Simulation summary

With r2SCAN, we obtain for Nb2Mn3Co (space group P63/mmc) a calculated Eg of 0.00 eV.
Calculations on Al hopping between interstitial positions in zircon-type HfO4Si (charge state +3) with HSE06 (remark: this method missed its lab check) yield a diffusion barrier along [0 0 1] of 0.56 eV.